Calculated properties

With r²SCAN+U, we obtain for Ba3Fe2O7 (space group Ccce) an enthalpy of formation of -2.3 eV/atom. With LDA, we obtain for LiPb2Sn (space group Fm-3m) (remark: doubtful: it includes the strain energy of another functional's geometry) an enthalpy of formation of -0.1 eV/atom.